Calculated properties

Zn4TlP3 (space group R-3m); r2SCAN meta-GGA; fraction of incident sunlight absorbed by an opaque specimen: 63 %; luminous transmittance of a 10 nm thick film: 39 %; energy width ΔE of the hyperbolic window: 0.00 eV; interband ε_2 averaged over 800–2500 nm: 0.73